PBEsol run on BaZrAs2O8 [P-3] finished: cell volume per atom = 15.7 Å³ per atom
r2SCAN run on Y3AuAg2 [P-3m1] finished: cell volume per atom = 23.5 Å³ per atom
PET-OMAD-S (machine-learned potential) run on Al2Ga3InN6 [P-4m2, no. 115] finished: cell volume per atom = 11.7 Å³ per atom
r2SCAN run on NpPdBaO6 [P-31c, no. 163] finished: cell volume per atom = 16.2 Å³ per atom
r2SCAN run on Ag2GeSTe2 [Cmc21, no. 36] finished: cell volume per atom = 28.0 Å³ per atom
r2SCAN run on Au4Cu2Ba3 [C2/m, no. 12] finished: cell volume per atom = 27.2 Å³ per atom
r2SCAN run on PaBiRb2O6 [Fm-3m, no. 225] finished: cell volume per atom = 15.8 Å³ per atom
r²SCAN+rVV10 run on PbSrK2Cl6 [P21/c, no. 14] finished: cell volume per atom = 30.7 Å³ per atom